First-principles data

We ran r2SCAN + spin-orbit coupling on AuMnTe4 (space group P2/m) and found that its magnetocrystalline anisotropy coefficient is 3.44 MJ/m³, its magnetic anisotropy energy (MAE) is 3.6 meV per magnetic atom, its μ₀H_a is 31 T, its magnetic hardness parameter κ is 7.37, its theoretical maximum energy product is 16 kJ/m³ and its spin magnetization is 0.28 T. When MoTa2Se6 (space group C2/m) is calculated with HSE06, the calculated Eg is 0.00 eV. When MgIn4Ga4 (space group I4/mmm) is calculated with r2SCAN, the heat of formation is 0.06 eV atom⁻¹. We ran HSE06 on IrPd3Ag3O8 (space group C2/m) and found that its maximum absolute site-projected moment within Ir spheres is 0.76 Bohr magnetons and its maximum absolute site-projected moment within O spheres is 0.12 Bohr magnetons.